Calculated properties

Task: estimate the PET-OMat-S (machine-learned potential) result for Rb₂NiF₆ (Fm3̄m).
Answer: volume of the unit cell (Z = 4) 634.7 Å³

Q: What does PBEsol give for LaPd₄Al₃ (R3̄m)?
A: The volume of the conventional unit cell (hexagonal axes, Z = 3) is 415.7 Å³ and the volume per atom is 17.32 Å³.

Task: estimate the r²SCAN result for Nd8Ti9O24S6 (C2/m).
Answer: volume of the conventional unit cell (94 atoms) 1391 Å³

Q: What does r2SCAN+rVV10 give for B3 CaSe?
A: The volume of the unit cell is 278.7 Å³ and the number of atoms in the cell is 8.

Q: What does HSE06 give for Pd₅In₇ (I4mm)?
A: The volume of the conventional unit cell is 493.0 Å³ and the number of atoms in the cell is 24.

Task: estimate the LDA result for SbSeCl (C2/m).
Answer: conventional cell volume (12 atoms) 307.7 Å³

Task: estimate the r²SCAN result for 9R-BaRuO₃ (R3̄m).
Answer: volume of the conventional unit cell (hexagonal axes, Z = 9) 622.4 Å³

Q: What does MACE-MPA-0 (machine-learned potential) give for La2GaAlSe6 (C2/m) (remark: doubtful: it relaxed to a cell whose proportions differ from the given one's by over 8%)?
A: The unit cell volume is 509.6 Å³ and the number of formula units Z is 2.

Q: What does r²SCAN give for NpPtSb (F4̄3m)?
A: The unit cell volume is 299.4 Å³, the number of atoms in the cell is 12 and the volume per atom is 24.95 Å³.

Task: estimate the MACE-MPA-0 (machine-learned potential) result for rhombohedral perovskite LaAlO₃.
Answer: volume of the conventional unit cell (hexagonal axes) 335.2 Å³ and number of atoms in the cell 30

Task: estimate the PET-OMAD-S (machine-learned potential) result for ZrMoSi₂ (Pmm2).
Answer: volume of the unit cell (4 atoms) 64.71 Å³

Q: What does SevenNet-0 (machine-learned potential) give for ilmenite-type CaPbO₃?
A: The volume of the conventional unit cell (hexagonal axes, 30 atoms) is 451.1 Å³ and the volume per atom is 15.04 Å³.

Task: estimate the r²SCAN result for InAlS3 (R3c).
Answer: unit cell volume (hexagonal axes) 585.9 Å³ and number of atoms in the cell 30

Q: What does r2SCAN+rVV10 give for ThMnAsN (P4/nmm)?
A: The cell volume (Z = 2) is 149.8 Å³.

Task: estimate the PBEsol result for AgSbH₆ (Fm3̄m).
Answer: unit-cell volume 407.3 Å³ and number of atoms in the cell 32

Task: estimate the PBEsol result for Ag3Sb (Pmmn).
Answer: unit cell volume 149.0 Å³, number of atoms in the cell 8 and volume per atom 18.63 Å³

Task: estimate the MS0 result for Li₂RaGeSe₄ (I4̄2m).
Answer: conventional cell volume 428.0 Å³ and number of atoms in the cell 16

Q: What does r2SCAN0 give for fluorite-type CoSi2 (Fm-3m)?
A: The unit cell volume is 146.2 Å³ and the number of atoms in the cell is 12.

Task: estimate the PET-OMAD-S+D3(BJ) (machine-learned potential) result for InAl₃Sb₄ (R3m).
Answer: unit cell volume (hexagonal axes) 705.3 Å³, number of formula units Z 3 and volume per atom 29.39 Å³

Task: estimate the HSE06 result for BAl₃P₂Sb₂ (Cm).
Answer: volume of the unit cell (16 atoms) 350.5 Å³ and volume per atom 21.90 Å³

Q: What does PBEsol give for Cd₃Zn₂Se₃TeS (Cm)?
A: The unit cell volume is 520.4 Å³ and the number of atoms in the cell is 20.

Q: What does PET-OMat-S (machine-learned potential) give for La2BiTe (Pmmn)?
A: The volume of the conventional unit cell (8 atoms) is 284.1 Å³.

Task: estimate the HSE06 result for ZnSc₂O₄ spinel.
Answer: unit cell volume (56 atoms) 666.4 Å³

Task: estimate the r²SCAN result for Cs₃EuF₆ (R3̄m).
Answer: unit-cell volume (hexagonal axes, Z = 3) 782.4 Å³